compound & space group & functional & result \\
\hline
alpha-PbO2-type germanium dioxide & Pbcn & PET-MAD-S 1.6 (machine-learned potential) & unit cell volume (12 atoms) 109.6 Å³ \\
Au$_{2}$GeSe$_{2}$Te & Imm2 & GGA-PBEsol & unit cell volume (12 atoms) 316.5 Å³ \\
SnGeO$_{4}$ & P-42$_{1}$m & GGA-PBEsol & unit cell volume (12 atoms) 129.3 Å³ \\
radium magnesium tungsten oxide (Ra$_{2}$MgWO$_{6}$) & Fm-3m & r²SCAN & unit cell volume (40 atoms) 560.0 Å³ \\
Ga$_{2}$AlIn$_{3}$P$_{3}$As$_{3}$ & Cm & PET-OMAD-S (machine-learned potential) & unit cell volume (Z = 2) 577.8 Å³ \\
barium molybdenum oxide (Ba$_{2}$MoO$_{4}$) & I4/mmm & HSE & unit cell volume (14 atoms) 217.8 Å³; volume per atom 15.56 Å³ \\
BSe & R3m & r2SCAN+rVV10 & unit cell volume (hexagonal axes) 195.7 Å³; number of formula units Z 6; volume per atom 16.31 Å³ \\
W10CuAg & Immm & HISS & unit cell volume (Z = 2) 376.2 Å³ \\
La-Ni-In compound La$_{12}$Ni$_{6}$In & Im-3 & r²SCAN & unit cell volume (38 atoms) 1069 Å³ \\
mercury tin sulfide (HgSnS) & P3m1 & r²SCAN & unit cell volume 81.56 Å³; number of formula units Z 1 \\
sodium copper selenide (NaCuSe) & P-6m2 & HSE & unit cell volume (Z = 1) 62.48 Å³ \\
GaSe & P-6m2 & PBE+D3(BJ) & unit cell volume 195.3 Å³; number of formula units Z 4 \\
calcium manganese rhodium phosphide (CaMnRhP$_{2}$) & I-4m2 & r²SCAN & unit cell volume (Z = 2) 155.9 Å³; volume per atom 15.59 Å³ \\
Zr4Al3 & P6/mmm & r²SCAN & unit cell volume 138.2 Å³; number of atoms in the cell 7 \\
ZrSr$_{2}$O$_{2}$Se$_{2}$ & I4/mmm & DFT-LDA & unit cell volume (Z = 2) 270.4 Å³; volume per atom 19.32 Å³ \\
orthorhombic Ge4SSeTe2 & #42 & vdW-DF-cx & unit cell volume 805.0 Å³; number of formula units Z 4; volume per atom 25.16 Å³ \\